With r2SCAN+rVV10, we obtain for Y₄Zr₃O₁₂ in No. 2 a unit cell volume (Z = 1) of 249.8 Å³.
Calculations on Au2Ge in Fd-3m with PET-OMat-S (machine-learned potential) yield a unit cell volume of 481.5 Å³ and a number of atoms in the cell of 24.